Simulation summary

When GdGaOSe₂ in Pca2₁, orthorhombic is calculated with PBE+U, the unit cell volume is 419.4 Å³ and the number of formula units Z is 4. When HfNbCN in P3m1 is calculated with DFT-LDA, the unit cell volume (4 atoms) is 44.06 Å³.